Calculations on Sr<sub>2</sub>MgPt<sub>3</sub>Ge<sub>4</sub> (space group P-4m2) with DFT-r2SCAN yield a perceptual lightness L* of 78, a CIELAB a* (+ red, − green) of 0.00, a CIELAB b* of 14 and a chroma C* of 14.